Calculated properties

1. Ga₂Y (P6/mmm): vdW-DF-C09 density of states within about 0.2 eV of the Fermi level 0.438 states/eV per atom, mean Fermi velocity 6.138 10⁵ m/s
2. rock-salt carborundum (Fm3̄m), under uniaxial strain of +3.6% in the [111] direction, other dimensions fixed: GFN1-xTB (tight binding) lowest optical phonon at the zone centre (negative if imaginary) 192.8 cm⁻¹
3. SbO2F (I4/m): r²SCAN+rVV10 volume 14.1 Å³/atom
4. WNbTe₄ (Pmn2₁), ultrathin sheet, 4 monolayers: PBE+D3(BJ) cleavage energy 0.71 J/m2